DFT results

| Crystal | Space group | Theory | Result |
|---|---|---|---|
| BaSnHf$_{2}$O$_{6}$ | Pmm2 | GGA-PBEsol | cell volume V 141.4 Å³; number of formula units Z 1; volume per atom 14.14 Å³ |
| K$_{2}$AgAuZrTe$_{4}$ | C222 | GGA-PBEsol | unit-cell volume (18 atoms) 572.6 Å³; volume per atom 31.81 Å³ |
| MgCdB$_{4}$ | Pmmm | GGA-PBEsol | unit cell volume 60.77 Å³; number of formula units Z 1 |
| RbCdSb | P$\bar{6}$m2 | r2SCAN+rVV10 | volume of the conventional unit cell (Z = 1) 110.5 Å³ |
| La2ScAg3 | P4/mmm | r²SCAN | conventional cell volume (6 atoms) 148.9 Å³; volume per atom 24.81 Å³ |
| B2 TiPd | - | LDA | cell volume V (Z = 1) 29.82 Å³; volume per atom 14.91 Å³ |
| TiAlPt$_{10}$P$_{2}$ | I4/mmm | optPBE-vdW | volume of the conventional unit cell (28 atoms) 438.1 Å³ |
| ordered Ga$_{0.5}$Al$_{0.5}$P | Pmn2$_{1}$ | GGA-PBE | volume of the conventional unit cell (8 atoms) 166.8 Å³ |